Calculated properties

Compound & Space group & Method & Result \\
\hline
tetragonal double perovskite Sr$_{2}$GaSbO$_{6}$ & - & r2SCAN & vibrational entropy (50 K) 14 J/(mol K); vibrational entropy (100 K) 56 J/(mol K); vibrational entropy (200 K) 146 J/(mol K); vibrational entropy (298 K) 219 J/(mol K); vibrational entropy (600 K) 373 J/(mol K); vibrational entropy (1000 K) 495 J/(mol K) \\
Ag-Zn-Sn compound Ag$_{6}$Zn$_{5}$Sn & #10 & r2SCAN & energy above hull 70 meV/atom; cohesive energy 2.29 eV/atom; states at Fermi level 0.25 per eV per atom; unenhanced Sommerfeld coefficient 7.0 mJ/(mol K²); density 9.16 g/cm³; formation energy with spin-orbit coupling 0.027 eV/atom \\